DFT results

[r²SCAN, against HSE06's band edges] MgZn2S3 (Cmc21), interstitial Al: defect's donor level, below the conduction-band bottom = 0.81 eV, defect's acceptor level, above the valence-band top = 3.05 eV, defect's deepest level, from the nearer band edge = 1.69 eV
[r²SCAN, against HSE06's band edges] Bi24V2O41 (P222), Ru incorporated on the vanadium sublattice (Ru_V): defect's donor level, below the conduction-band bottom = 1.47 eV, defect's acceptor level, above the valence-band top = 1.80 eV, defect's deepest level, from the nearer band edge = 1.32 eV, peak of the defect's emission = 0.79 eV, defect's classical barrier to capture = 0.23 eV
[r²SCAN, against HSE06's band edges] stannite-type Cu2ZnGeS4, Ni incorporated on the Cu sublattice (NiCu): defect's donor level, below the conduction-band bottom = 0.97 eV, defect's deepest level, from the nearer band edge = 0.67 eV, dopant acceptor level above the valence-band top = 1.48 eV
[r²SCAN+rVV10, against HSE06's band edges] ordered Ga0.5Al0.5Sb (I-42d), H interstitial defect (H_i): defect's donor level, below the conduction-band bottom = 1.03 eV, defect's acceptor level, above the valence-band top = 0.39 eV, defect's deepest level, from the nearer band edge = 0.39 eV, formation energy of interstitial H⁺ at the valence-band top = 1.51 eV
[r²SCAN, against HSE06's band edges] δ′-SrSiO3 (P21/c), interstitial Ni: defect's donor level, below the conduction-band bottom = 2.56 eV, defect's acceptor level, above the valence-band top = 5.24 eV, defect's deepest level, from the nearer band edge = 2.60 eV
[a hydrogen-like model (on r²SCAN's band mass)] ordered Ga0.5Al0.5Sb0.5As0.5 (R3m), H interstitial defect (H_i) (remark: a hydrogen-like estimate): defect's donor level, below the conduction-band bottom = 0.01 eV, defect's deepest level, from the nearer band edge = 0.01 eV
[r²SCAN, against HSE06's band edges] kyanite (Al2SiO5), Cu interstitial defect (Cu_i): defect's donor level, below the conduction-band bottom = 1.15 eV, defect's acceptor level, above the valence-band top = 6.55 eV, defect's deepest level, from the nearer band edge = 2.64 eV
[r²SCAN, against HSE06's band edges] Sc2TiO5 (Cmc21), Cu incorporated on the Ti sublattice (CuTi): defect's donor level, below the conduction-band bottom = 4.28 eV, defect's acceptor level, above the valence-band top = 1.41 eV, defect's deepest level, from the nearer band edge = 2.41 eV